Simulation summary

Bi2TeSe2 (P-3m1) by r2SCAN meta-GGA → total spin moment per formula unit 0.00 μB
Ag$_{3}$TaS$_{4}$ (P$\bar{4}$3m, no. 215) by r2SCAN meta-GGA → net moment 0.00 μB/formula unit
Rb$_{2}$K$_{2}$ZrPo$_{4}$ (P2$_{1}$/c, no. 14) by r2SCAN meta-GGA → magnetic moment per formula unit 0.00 μB
CuPbF6 (R-3) by DFT (PBEsol) (remark: another spin order may be lower) → magnetic moment per formula unit 1.00 μB
zirconium(IV) nitride (R$\bar{3}$m, no. 166) by HSE06 hybrid DFT → total magnetic moment 0.00 μB per formula unit
ZrCo$_{2}$Sn$_{2}$ (Pmmn, no. 59) by r2SCAN meta-GGA → magnetic moment 0.00 μB per formula unit
calcium tungstate (P2/c, no. 13) by r2SCAN meta-GGA → net moment m per formula unit 0.00 μ_B
Mn2CoRu3Sn2 (Fmmm) by AM05 (remark: another spin order may be lower) → total magnetic moment 7.24 μB/formula unit
double perovskite Ca$_{2}$FeOsO$_{6}$ by DFT (PBE) → total spin moment per formula unit 2.0 μB
Y$_{13}$Co$_{2}$ (C2/m, no. 12) by r2SCAN meta-GGA → magnetic moment 0.00 μB per formula unit
Tl$_{3}$Cu$_{8}$S$_{7}$ (Pmm2, no. 25) by r2SCAN meta-GGA (remark: the magnetic order is undecided) → magnetic moment per formula unit 0.32 μB
LiAl2SiB6O13(OH)3 (Cm) by r2SCAN meta-GGA → total spin moment 0.00 μB/formula unit
Fe$_{3}$Co$_{2}$Pt (Cmmm, no. 65) by r2SCAN meta-GGA (remark: another spin order may be lower) → total spin moment per formula unit 13.22 μB
Pb2MgWO6 (Fm-3m) by r2SCAN+rVV10 → total spin moment 0.00 μB per formula unit
Cd$_{2}$CoHgTe$_{4}$ (Pmm2, no. 25) by r2SCAN meta-GGA → total spin moment 0.00 μB/formula unit
Na$_{2}$ZnPb (Cmcm, no. 63) by r2SCAN+rVV10 → magnetic moment 0.00 μB per formula unit